{"compound": "Cr2Mn3Ga", "space_group": "P-3m1", "method": "r2SCAN", "density [g/cm3]": 6.53, "energy relative to competing phases [meV/atom]": 27, "cohesive energy per atom [eV per atom]": 3.34, "total DOS at the Fermi energy [per eV per atom]": 0.60}
{"compound": "Al2WO6", "space_group": "P-31m", "method": "PBEsol", "remark": "without LO-TO splitting", "highest-frequency Γ mode without LO–TO splitting [cm⁻¹]": 860}
{"compound": "ReS3Se3W2", "space_group": "Cm, no. 8", "method": "HSE06+D3(BJ)", "calculated band-gap energy [eV]": 0.00}
{"compound": "Cd2Zn2STe3", "space_group": "Pmm2", "method": "PET-OMAD-S (machine-learned potential)", "softest optical mode frequency at q = 0 (negative if unstable) [cm⁻¹]": 35.29, "isotropic average of the lattice thermal conductivity tensor at room temperature [W/(m K)]": 4.312, "average lattice thermal conductivity of the isotopically pure crystal at room temperature [W/(m K)]": 4.399}